Computed values

Q: What does r²SCAN+rVV10 give for (NO2)AsF6 (C2/m)?
A: The formation energy from the elements is -1.69 eV atom⁻¹.

Task: estimate the r2SCAN result for ordered Hf₁.₅Zr₀.₅CSe (P3m1).
Answer: real part of the dielectric constant at a wavelength of 633 nm -2.4 and imaginary dielectric function ε2(633 nm) 13

Task: estimate the r2SCAN result for AlGa₂BP₄ (Amm2) (-3% [010] uniaxial strain) (remark: doubtful).
Answer: low-frequency dielectric constant 10.9

Task: estimate the r²SCAN+rVV10 with HSE06 band edges result for hexagonal MoSe₂ (0001)/rhombohedral RbLaO₂ (0001).
Answer: barrier height for holes going from MoSe₂ to RbLaO₂ -0.28 eV and barrier height for electrons going from RbLaO₂ to MoSe₂ -3.62 eV

Task: estimate the r2SCAN result for MgZnO2 (Pmc21) (temperature: 300).
Answer: lattice thermal conductivity along [001] at 300 K obtained by solving the BTE with r2SCAN force constants 32.51 W/m·K

Q: What does rVV10 give for Sn₂F₃Br (Cmcm)?
A: The average volume per atom is 21.5 Å³ per atom.

Task: estimate the r2SCAN result for CaBiF5 (P21/c).
Answer: zz component of the Ca electric-field-gradient tensor in its principal axis system 1.87 ×10²¹ V/m², calcium electric field gradient (EFG) asymmetry parameter 0.15, magnitude of the Ca quadrupole coupling constant 1.84 MHz, maximum calcium nuclear quadrupole resonance (NQR) frequency 0.394 MHz, zz component of the Bi electric-field-gradient tensor in its principal axis system -21.2 ×10²¹ V/m² and bismuth electric field gradient (EFG) asymmetry parameter 0.37

Q: What does r2SCAN give for 57Fe Mössbauer spectroscopy of half-Heusler ZrFeTe?
A: The chemical isomer shift of Fe relative to metallic α-iron is 0.31 mm/s and the Fe Mössbauer ΔEQ is 0.00 mm/s.